First-principles data

[PET-MAD-S 1.6 (machine-learned potential)] Hg2Zn3S4Se (I-4m2, tetragonal): cell volume (20 atoms) = 452.3 Å³
[PET-OMat-S (machine-learned potential)] MnFe3 (C2/m, monoclinic): cell volume = 88.00 Å³, number of formula units Z = 2, volume per atom = 11.00 Å³
[r²SCAN+U] Ni2InAlO5 (C2/m, monoclinic): cell volume (Z = 8) = 763.2 Å³
[DFT (LDA)] MnGeS4 (C2/m, monoclinic) (remark: doubtful: it relaxed to a cell whose proportions differ from the given one's by over 8%): cell volume (Z = 2) = 201.6 Å³
[MS2] B1 hafnium carbide: cell volume (8 atoms) = 98.84 Å³
[MACE-MPA-0 (machine-learned potential)] Cr5Ir (P4/mmm, tetragonal): cell volume = 74.62 Å³, number of atoms in the cell = 6
[DFT (r2SCAN)] LaCuBN (P4/nmm, tetragonal): cell volume = 108.8 Å³, number of atoms in the cell = 8
[DFT (r2SCAN)] Nb3Cu4Si4 (Immm, orthorhombic): cell volume (22 atoms) = 301.6 Å³, volume per atom = 13.71 Å³
[DFT (r2SCAN)] rock-salt scandium monosulfide (Fm-3m, cubic): cell volume = 141.3 Å³, number of formula units Z = 4
[mBEEF] Na3CuCl4 (I-42m, tetragonal): cell volume (Z = 2) = 419.2 Å³, volume per atom = 26.20 Å³
[hybrid DFT (HSE06)] PtCuAl2 (Cmme): cell volume = 221.4 Å³, number of formula units Z = 4, volume per atom = 13.84 Å³
[DFT (r2SCAN)] CsGdSiS4 (P2_12_12_1, orthorhombic): cell volume (Z = 4) = 771.7 Å³